Simulation summary

Task: estimate the PBEsol+DMFT result for FeCr2S4 (iron chromium sulfide) in No. 12.
Answer: γ 16.268 mJ/(mol K²)

Task: estimate the PBEsol+DMFT result for NiAg8 in No. 139.
Answer: γ 10.872 mJ/(mol K²)

Task: estimate the PBEsol+DMFT result for TiNbO4 in I-4m2 (-1% uniaxial strain along [001]).
Answer: γ 58.596 mJ/(mol K²)

Q: What does PBEsol+DMFT give for TiPt5P in No. 123 (same cell size and shape as ScPt5P)?
A: The γ is 11.326 mJ/(mol K²).